First-principles data

W3Mo (Immm) by DFT (r2SCAN) -> single-crystal elastic constant C44 175 GPa, single-crystal elastic constant C55 141 GPa, single-crystal elastic constant C66 140 GPa
BaGeSi (Pmmm) by DFT (r2SCAN) -> ε″ (interband, 0.5 eV) 22, ε″ (interband, 0.75 eV) 17, ε″ (interband, 1 eV) 10, ε″ (interband, 1.25 eV) 7.0, ε″ (interband, 1.5 eV) 8.9, ε″ (interband, 2 eV) 10
PdSn4P2 (P2/m) by r2SCAN+rVV10 -> Pd 4d orbital occupancy per atom 9.3, occupied Pd 4d band center relative to the Fermi level -4.19 eV, Sn 5s orbital occupancy per atom 1.5, occupied Sn 5s band center relative to the Fermi level -7.53 eV, Sn 5p orbital occupancy per atom 2.3, occupied Sn 5p band center relative to the Fermi level -3.92 eV
ZrTeSeS (P21/m), at 600 K by r2SCAN+rVV10 -> heat-carrier mean free path (median) 19 nm, κ-weighted median phonon speed 2.1 km s⁻¹, median phonon scattering time for heat-carrying modes 7.8 ps
VO(1 0 0) slab (P4/nmm), film thickness 9.8 Å by WC (remark: doubtful: it includes the strain energy of another functional's geometry) -> E_surf 1.09 J/m2
Pd2Cu (I4/mmm), lattice parameters set to Au2Cu values by DFT-PBEsol -> lowest optical phonon frequency at Γ (imaginary shown as negative) 104.9 cm⁻¹, basal-plane resistivity due to electron-phonon scattering at 300 K 10.08 μΩ-cm, ρ_ph(300 K) along c 11.45 μΩ-cm, total EPC strength λ 0.260, conduction-electron mean free path at 300 K 11.83 nm
YCoRuB2 (I-4m2) by DFT (r2SCAN) -> zz component of the Y electric-field-gradient tensor in its principal axis system -11.5 ×10²¹ V/m², electric field gradient asymmetry η at the yttrium nucleus 0.00, zz component of the Co electric-field-gradient tensor in its principal axis system 3.92 ×10²¹ V/m², electric field gradient asymmetry η at the cobalt nucleus 0.00, absolute value of eQV_zz/h at the cobalt nucleus 39.8 MHz, highest NQR transition frequency for Co 8.53 MHz
SrCu(OH)4·H2O (P2/c) by r2SCAN+U -> zz component of the Sr electric-field-gradient tensor in its principal axis system 6.38 ×10²¹ V/m², electric field gradient asymmetry η at the strontium nucleus 0.50, absolute value of eQV_zz/h at the strontium nucleus 47.0 MHz, highest NQR transition frequency for Sr 7.68 MHz, zz component of the Cu electric-field-gradient tensor in its principal axis system -6.63 ×10²¹ V/m², electric field gradient asymmetry η at the copper nucleus 0.26
BaMnP2Se8(10-10) slab (P-3), film thickness 15.8 Å by DFT-PBEsol -> surface electron affinity 5.24 eV
L-SbOF by r2SCAN+rVV10 -> isochoric specific heat capacity (298 K) 0.395 J g⁻¹ K⁻¹
ordered In0.4Al0.6N (R3m) by r2SCAN+D3(BJ) -> lowest optical phonon frequency at Γ (imaginary shown as negative) 62.93 cm⁻¹, mean electronic dielectric constant ε_∞ 5.365, directionally averaged long-wavelength refractive index 2.316
BaCu4Ge2 (Cmmm) by DFT (r2SCAN) -> unscreened Drude plasma frequency ħω_p 5.38 eV, minimum principal-axis bare plasma energy ħω_p,min 4.86 eV, lowest bulk plasmon energy 12.19 eV, plasmonic quality factor −ε_1/ε_2 at 633 nm 0.20, solar energy absorption of an opaque layer 41 %, T_lum (film thickness 10 nm) 34 %